Computed values

With r²SCAN+D3(BJ), we obtain for V2FeS6 in C2/m a cell volume V (Z = 2) of 303.9 Å³ and a volume per atom of 16.88 Å³. Calculations on NiRuFe2 in P4/mmm with PET-OMat-S (machine-learned potential) (remark: not the ground state) yield a cell volume V (8 atoms) of 98.36 Å³. Calculations on Al4GaN2P3 in I-4m2 with HSE06 yield a cell volume V of 314.5 Å³ and a number of atoms in the cell of 20. Calculations on NdOI in P4/nmm with r²SCAN+rVV10 yield a cell volume V of 152.4 Å³, a number of formula units Z of 2 and a volume per atom of 25.40 Å³. With MACE-MPA-0 (machine-learned potential), we obtain for Au2CuV in I-4m2 (remark: not the ground state) a cell volume V of 125.5 Å³ and a number of formula units Z of 2. Calculations on Ge3SiO8 in R-3 with PBEsol yield a cell volume V (hexagonal axes) of 300.6 Å³ and a number of atoms in the cell of 36. Calculations on CdSiO3 (cadmium metasilicate) in R32 with WC yield a cell volume V (hexagonal axes, 30 atoms) of 309.5 Å³. Calculations on HfSrSb2Se2 in P4mm with PET-OMat-S (machine-learned potential) yield a cell volume V of 157.6 Å³ and a number of formula units Z of 1.